Simulation summary

formula  space group  theory  energy above hull [meV/atom]  cohesive energy [eV/atom]  states at Fermi level [per eV per atom]  unenhanced Sommerfeld coefficient [mJ/(mol K²)]  density [g/cm³]
Mg3Y9C2  P-3m1, No. 164  r²SCAN  2  4.33  0.92  30.2  3.96